First-principles data

| Crystal | Symmetry | Functional | Result |
|---|---|---|---|
| Zn4CuPtLa2 | Amm2 | DFT (r2SCAN) | unit cell volume (16 atoms) 312.1 Å³; volume per atom 19.51 Å³ |
| AgIn | P3m1 | DFT-PBE | conventional cell volume (Z = 2) 88.10 Å³ |
| Ca2GaAl | Cmcm | DFT (r2SCAN) | cell volume V 393.3 Å³; number of formula units Z 4 |
| NiCaPF | P4/nmm | DFT (r2SCAN) | unit-cell volume (8 atoms) 118.2 Å³; volume per atom 14.77 Å³ |
| SrAgIn | C2/m | HISS | unit cell volume (Z = 4) 340.4 Å³ |
| FeIr8 | I4/mmm | DFT (r2SCAN) | volume of the unit cell 252.2 Å³; number of formula units Z 2 |
| Ru3Pd | Pmmn | DFT (r2SCAN) | cell volume V 110.6 Å³; number of atoms in the cell 8 |
| Bi2Se2ICl | Cm | DFT (LDA) | conventional cell volume (24 atoms) 741.3 Å³ |